Bi₄SnS₇ (space group P3̄m1, no. 164), hole transport; HSE06 + SOC; Seebeck coefficient α for a doping density of 1e+18/cm³ at 300 K: 680 μV K⁻¹; Seebeck coefficient α for a doping density of 1e+19/cm³ at 300 K: 482 μV K⁻¹; Seebeck coefficient α for a doping density of 1e+20/cm³ at 300 K: 289 μV K⁻¹; Seebeck coefficient α for a doping density of 1e+21/cm³ at 300 K: 111 μV K⁻¹
Ba₃SbBO₃ (space group P6₃/mmc, no. 194), electron transport; r2SCAN + SOC; Seebeck coefficient α for a doping density of 1e+18/cm³ at 300 K: -596 μV K⁻¹; Seebeck coefficient α for a doping density of 1e+19/cm³ at 300 K: -399 μV K⁻¹
NaClO4·2H2O (space group P-1), electrons; HSE06 + SOC; Seebeck coefficient α for a doping density of 1e+18/cm³ at 300 K: -421 μV K⁻¹; Seebeck coefficient α for a doping density of 1e+19/cm³ at 300 K: -229 μV K⁻¹; Seebeck coefficient α for a doping density of 1e+20/cm³ at 300 K: -77 μV K⁻¹
Pb5I2F8 (space group R3m), electrons; r2SCAN + SOC; Seebeck coefficient α for a doping density of 1e+18/cm³ at 300 K: -628 μV K⁻¹; Seebeck coefficient α for a doping density of 1e+19/cm³ at 300 K: -430 μV K⁻¹; Seebeck coefficient α for a doping density of 1e+20/cm³ at 300 K: -232 μV K⁻¹; Seebeck coefficient α for a doping density of 1e+21/cm³ at 300 K: -43 μV K⁻¹